Sc3ZnO (P63/m) by r²SCAN -> bulk modulus K 94 GPa
CaIrZnGa (C2/m, #12) by r²SCAN -> bulk modulus K 73 GPa
Ba3InBi3 (Cmce, #64) by r2SCAN+rVV10 -> bulk modulus K 30 GPa
Li3NbO4 (lithium orthoniobate) (I-42m, #121) by MACE-MPA-0+D3(BJ) (machine-learned potential) -> bulk modulus K 67 GPa
Hf2Ti4TaNb2 (P-1, #2) by r²SCAN -> bulk modulus K 130 GPa
CuNi9O10 (P-1, #2) by r2SCAN+U -> bulk modulus K 209 GPa
HfZrCo2As2 (P-4m2) by BEEF-vdW -> bulk modulus K 150 GPa
Ca6Sc2O (Fm-3m, #225) by r²SCAN -> bulk modulus K 30 GPa
Ca3BN3 (P4/mmm, #123) by r²SCAN -> bulk modulus K 88 GPa
W2Au2C (R-3m) by r²SCAN -> bulk modulus K 225 GPa
SrAu2In5 (Immm, #71) by r²SCAN -> bulk modulus K 59 GPa
V3Co20B6 (Fm-3m, #225) by r²SCAN -> bulk modulus K 240 GPa
CuBe3AlO5 (R3m, #160) by r²SCAN -> bulk modulus K 208 GPa
WReC2 (P-6m2, #187) by r²SCAN -> bulk modulus K 420 GPa
Sc3(SeO3)4F (P63) by r²SCAN -> bulk modulus K 56 GPa
Cu2ZnMn(AsO4)2 (P-1) by r2SCAN+U -> bulk modulus K 102 GPa